compound, space group, system, lab value, theory, remark, result
Ga₂InRu, P4₂nm, -, -, r2SCAN+rVV10, -, formation energy -0.29 eV per atom
AsMn₃O₈, P6₃mc, -, -, r2SCAN+U, -, mean Bader charge (Mn) 1.95 e; mean Bader charge (As) 2.84 e; mean Bader charge (O) -1.09 e
Fe₇Ir, P4/mmm, -, -, r2SCAN with spin–orbit coupling, -, magnetic anisotropy constant -4.17 MJ/m³; magnetic anisotropy energy -0.36 meV per magnetic atom; spin magnetisation 2.37 T
C₁₄H₉CuN₆S, P1̄, -, -, r2SCAN+rVV10, -, quadrupole coupling size (S) 35.0 MHz; highest NQR line (S) 17.7 MHz
LaO₄TiTl, P4/nmm, -, -, "G0W0 from r2SCAN, with spin-orbit coupling where it matters, at 300 K", -, density-of-states mass of the electrons by G0W0 2.74 mₑ
Ag₂AlGa₄, R3̄m, -, -, r2SCAN, -, permittivity at 633 nm (ε1) -26; permittivity at 633 nm (ε2) 29
Mg4ZnGa5, P4/mmm, -, -, r2SCAN, -, mean Bader charge (Mg) 1.55 e; mean Bader charge (Zn) -0.15 e; mean Bader charge (Ga) -1.21 e
P₆S₁₈Zn₄, C2/m, "S vacancy, site 4i at 0.4 0 0.12, in the growth that favours it most", -, r2SCAN+rVV10 with HSE06 band edges, "further charges may be stable; From another starting structure this defect rearranged the whole cell, so a lower form exists, its energies are upper limits, and its levels may be wrong", formation energy with Fermi level in mid gap 1.14 eV
Au₃La₂Rh, Pmm2, -, -, r2SCAN, -, field gradient Vzz (Rh) -13.6 ×10²¹ V/m²; field gradient's asymmetry (Rh) 0.42
C₂₁H₁₆NOP, P1̄, -, -, r2SCAN+rVV10, -, mean Bader charge (C) -0.03 e; mean Bader charge (H) 0.09 e; mean Bader charge (P) 1.68 e; mean Bader charge (O) -1.25 e; mean Bader charge (N) -1.37 e
O₂Si, I4̄2d, -, "O2Si (phase not stated): formation enthalpy = -217.7 kcal/mol, or -3.147 eV/atom (298 K, crystalline)", SCAN+rVV10, -, formation energy -3.10 eV per atom
CuNb₆V, I4/mmm, -, -, r2SCAN, -, states at the Fermi level per eV per atom of its element (Nb 4d) 0.81; states at the Fermi level per eV per atom of its element (V 3d) 0.85; states at the Fermi level per eV per atom of its element (Cu 3d) 0.20